Simulation summary

Within r2SCAN, AgZnGaF₆ (P3̄1c) (calculated at 300 K) is found to have an a-axis phonon thermal conductivity κ_ph of 1.9 W/m·K, a κ_L along b of 1.9 W/m·K and a κ_lat (c axis) of 0.98 W/m·K.